- PtSiSe2TeS (Cm), sheet, 2 layers: rev-vdW-DF2 cleavage energy Ecl 0.41 J m⁻²
- LiBiO2 (I4mm, tetragonal): r2SCAN magnetic moment 0.00 μ_B/atom